Zn2SeS (R3m) | DFT-r2SCAN | unit-cell volume (hexagonal axes) 253.6 Å³ | number of atoms in the cell 12
Mn2AsBr (R-3m) | r2SCAN+U+rVV10 | unit-cell volume (hexagonal axes, Z = 6) 620.2 Å³ | volume per atom 25.84 Å³
rutile SnO2 (P42/mnm) | vdW-DF-C09 | unit-cell volume 75.82 Å³ | number of atoms in the cell 6 | volume per atom 12.64 Å³
ZnSr<sub>2</sub>SbO<sub>6</sub> (#87) | DFT-r2SCAN | unit-cell volume 253.8 Å³ | number of atoms in the cell 20